orthorhombic Ir₃Ru₃Cr₂ (Fmmm, orthorhombic) by PBEsol → cell volume V (Z = 4) 422.1 Å³
tetragonal Be₈Ni₁₄Mn₃Si₃ (P4/nmm, tetragonal) by r²SCAN → cell volume 552.7 Å³, number of atoms in the cell 56, volume per atom 9.870 Å³
trigonal Al₂S₃ (P3̄m1, trigonal) by vdW-DF3-opt2 → cell volume 197.7 Å³, number of atoms in the cell 10
CuAu-ordered GaAlAs₂ by PBE → cell volume 95.14 Å³, number of formula units Z 1
tetragonal Rh₆ZrU (P4/mmm, tetragonal) by r²SCAN → unit cell volume 123.8 Å³, number of formula units Z 1, volume per atom 15.48 Å³
Cs2SnBrI3 (Immm) by PET-OMat-S (machine-learned potential) → unit-cell volume (14 atoms) 724.8 Å³
Ag2HgGeTe4 (I-4) by r2SCAN+rVV10 → cell volume (16 atoms) 507.0 Å³, volume per atom 31.69 Å³
Y2C3 (I-43d) by r²SCAN → conventional cell volume 560.0 Å³, number of atoms in the cell 40
orthorhombic Ga₃Pt₅ (Pbam, orthorhombic) by HSE06 → volume of the unit cell 237.3 Å³, number of formula units Z 2, volume per atom 14.83 Å³
tetragonal AlLi₂BSe₄ (I4̄, tetragonal) by r²SCAN → volume of the conventional unit cell 329.0 Å³, number of atoms in the cell 16
triclinic C₁₄H₁₄N₂S₃ (P1̄, triclinic) by r2SCAN+rVV10 → unit cell volume (Z = 2) 688.4 Å³
Mg8S7Se (P3m1) by MACE-MPA-0 (machine-learned potential) → unit-cell volume 379.8 Å³, number of formula units Z 1, volume per atom 23.73 Å³
Sc2H2FBr3 (P3m1) by PET-MAD-S 1.6+D3(BJ) (machine-learned potential) → cell volume V (8 atoms) 133.8 Å³
orthorhombic IrNi (Pnma, orthorhombic) by r²SCAN → cell volume V 201.9 Å³, number of formula units Z 8
nickelskutterudite (NiAs3) (Im-3) by r²SCAN → unit cell volume (32 atoms) 579.2 Å³
Na5AgGe2S7 (C2/c) by r²SCAN → unit cell volume (Z = 4) 1347 Å³
tetragonal ordered Na₀.₅Li₀.₅Cl (P4/mmm, tetragonal) by SCAN → unit cell volume 76.59 Å³, number of atoms in the cell 4
tetragonal Au₂WTa₅ (P4̄m2, tetragonal) by EAM (force field) → unit cell volume 148.1 Å³, number of atoms in the cell 8
TaNbRu5Rh (Pmm2) by PBE → unit cell volume 118.0 Å³, number of formula units Z 1
hexagonal Co₃CeB₂ (P6/mmm, hexagonal) by r²SCAN → volume of the conventional unit cell (Z = 1) 64.98 Å³
L12 Al₃Ti (Pm3̄m, cubic) by r²SCAN → conventional cell volume (4 atoms) 61.92 Å³
trigonal HfSmN₂Cl (P3m1, trigonal) by r²SCAN → unit cell volume 89.90 Å³, number of formula units Z 1
cubic ZnCo (Pm3̄m, cubic) by LDA → unit cell volume 21.99 Å³, number of formula units Z 1
cubic Nb (Im3̄m, cubic) by PBEsol → cell volume V 34.98 Å³, number of atoms in the cell 2